DFT results

* Na3PaGe2Se6 (C2/m): r2SCAN+rVV10 electron effective mass for density of states calculations 20 m₀, effective density of states for electrons at T = 300 K 2.2e+21 per cm³, splitting between the lowest and second-lowest conduction bands 0.06 eV, hole effective mass 0.80 m₀, density-of-states mass md* for holes 2.8 m₀, NV (300 K) 1.2e+20 per cm³
* Sr2V(BO3)2 (R-3m): r2SCAN+U electron effective mass for density of states calculations 0.57 m₀, effective density of states for electrons at T = 300 K 1.1e+19 per cm³, energy of the next same-spin conduction band above the lowest conduction band 0.65 eV, hole effective mass 5.2 m₀, density-of-states mass md* for holes 6.4 m₀, NV (300 K) 4.1e+20 per cm³
* MoSeTe3W (P3m1, trigonal): r2SCAN+rVV10 electron effective mass for density of states calculations 0.94 m₀, effective density of states for electrons at T = 300 K 2.3e+19 per cm³, splitting between the lowest and second-lowest conduction bands 0.71 eV, hole effective mass 0.83 m₀, density-of-states mass md* for holes 1.3 m₀, NV (300 K) 3.8e+19 per cm³
* N2S3Y4 (C2/m, monoclinic): r²SCAN electron effective mass for density of states calculations 2.2 m₀, effective density of states for electrons at T = 300 K 7.9e+19 per cm³, splitting between the lowest and second-lowest conduction bands 1.07 eV, hole effective mass 0.79 m₀, density-of-states mass md* for holes 1.1 m₀, NV (300 K) 2.9e+19 per cm³
* BrHOTl2 (P21/m, monoclinic): r2SCAN+rVV10 electron effective mass for density of states calculations 0.54 m₀, effective density of states for electrons at T = 300 K 1e+19 per cm³, splitting between the lowest and second-lowest conduction bands 0.00 eV, hole effective mass 0.74 m₀, density-of-states mass md* for holes 1.1 m₀, NV (300 K) 3.1e+19 per cm³
* PaSb4ScSr2 (P2/m, monoclinic): r2SCAN+rVV10 electron effective mass for density of states calculations 0.66 m₀, effective density of states for electrons at T = 300 K 1.3e+19 per cm³, splitting between the lowest and second-lowest conduction bands 0.00 eV, hole effective mass 0.71 m₀, density-of-states mass md* for holes 1.4 m₀, NV (300 K) 4.1e+19 per cm³
* CaNpZrO6 (P-31c): r²SCAN electron effective mass for density of states calculations 20 m₀, effective density of states for electrons at T = 300 K 2.2e+21 per cm³, energy of the next same-spin conduction band above the lowest conduction band 0.00 eV, energy separation to the opposite-spin conduction band minimum 0.06 eV, density-of-states mass md* for holes 29 m₀, NV (300 K) 3.9e+21 per cm³
* C7H9NO (Pc, monoclinic): r2SCAN+rVV10 electron effective mass for density of states calculations 4.7 m₀, effective density of states for electrons at T = 300 K 2.5e+20 per cm³, splitting between the lowest and second-lowest conduction bands 0.12 eV, hole effective mass 11 m₀, density-of-states mass md* for holes 17 m₀, NV (300 K) 1.7e+21 per cm³
* LiS3SbSr (P21/c, monoclinic): r²SCAN electron effective mass for density of states calculations 0.52 m₀, effective density of states for electrons at T = 300 K 9.3e+18 per cm³, splitting between the lowest and second-lowest conduction bands 0.28 eV, hole effective mass 1.4 m₀, density-of-states mass md* for holes 1.7 m₀, NV (300 K) 5.7e+19 per cm³
* Li4Mn3O8Sn (C2/m, monoclinic): r2SCAN+U electron effective mass for density of states calculations 4.6 m₀, effective density of states for electrons at T = 300 K 2.5e+20 per cm³, energy of the next same-spin conduction band above the lowest conduction band 0.27 eV, hole effective mass 4.0 m₀, density-of-states mass md* for holes 10 m₀, NV (300 K) 8.5e+20 per cm³
* B2BaBe2O6 (Fddd, orthorhombic): r²SCAN electron effective mass for density of states calculations 0.53 m₀, effective density of states for electrons at T = 300 K 9.8e+18 per cm³, splitting between the lowest and second-lowest conduction bands 0.02 eV, hole effective mass 2.4 m₀, density-of-states mass md* for holes 3.7 m₀, NV (300 K) 1.8e+20 per cm³
* H6MgNiRb2 (P-3m1, trigonal): r²SCAN electron effective mass for density of states calculations 5.0 m₀, effective density of states for electrons at T = 300 K 2.8e+20 per cm³, energy of the next same-spin conduction band above the lowest conduction band 0.22 eV, hole effective mass 2.8 m₀, density-of-states mass md* for holes 4.4 m₀, NV (300 K) 2.3e+20 per cm³